| Formula | Space group | Case | Functional | Remark | Result |
|---|---|---|---|---|---|
| copper indium fluoride CuInF6 | C2/m | - | r²SCAN+rVV10 | - | magnetic moment per atom 0.00 μB per atom |
| nickel niobium oxide NiNb2O6 | P42/mnm | - | r²SCAN+U shifted to the HSE06 gap | - | long-wavelength refractive index 2.35; optical dielectric constant 5.52; n(589 nm) 2.45; long-wavelength Δn 0.090; birefringence at 589 nm 0.088; Abbe number (ν_d) 17 |
| SrCd2ZnF8 | P-1 | - | r2SCAN meta-GGA | - | calculated smallest direct gap 4.45 eV |
| thoreaulite (SnTa2O6) | - | - | HSE06 hybrid DFT | - | calculated bandgap energy 3.06 eV |
| Sn5SSe2Te2 | R3m | - | r2SCAN meta-GGA | without LO-TO splitting | highest-frequency Γ mode without LO–TO splitting 197 1/cm |
| Lu2WO6(001) on an YFeO3(100) substrate | - | - | r²SCAN+rVV10 | - | work of interfacial separation 2.20 J/m^2; minimum interfacial distance 1.93 angstrom |
| Sr3AlHO4 | I4/mcm | - | r2SCAN meta-GGA | - | slope of E_g versus pressure 37.1 meV/GPa; calculated V(dE_g/dV) -3.40 eV; calculated slope of the minimum direct gap vs. ln(V/V_0) -3.40 eV; inverse volume compressibility 91.7 GPa |
| LaTlSSe | P-6m2 | - | SevenNet-l3i5 (machine-learned potential) | - | isotropic shear modulus μ (Hill approximation) 15.00 GPa; polycrystalline Young's modulus (Hill) 39.58 GPa; elastic stiffness c11 65.04 GPa; elastic stiffness c12 28.68 GPa; elastic stiffness c13 23.84 GPa; elastic stiffness c33 50.23 GPa |
| Ba2ErO3Cl | P4/nmm | spin-paired calculation | r2SCAN meta-GGA | - | ΔH_f -3.30 eV per atom |
| magnesium chromium iodide Mg3CrI8 | C2/m | - | r²SCAN + SOC | - | spin-only magnetisation 0.11 T |
| Rb2MnSnCl6 | Fm-3m | - | HSE06 hybrid DFT | - | calculated bandgap energy 3.33 eV |
| barium bismuth iodide Ba2BiI | R-3m | - | GW (G0W0@r²SCAN) | - | calculated bandgap energy 1.78 eV |